First-principles data

* TlPbVCl6 [P312, No. 149]: r²SCAN+U+rVV10 NV (300 K) 1.5e+20 cm⁻³, ΔE to next VB (same spin) 0.10 eV, energy separation between the spin-up and spin-down valence-band maxima 0.55 eV
* C16H28CoN2O8 [P-1]: r²SCAN+rVV10 NV (300 K) 4.7e+20 cm⁻³, ΔE to next VB (same spin) 1.21 eV, energy separation between the spin-up and spin-down valence-band maxima 0.17 eV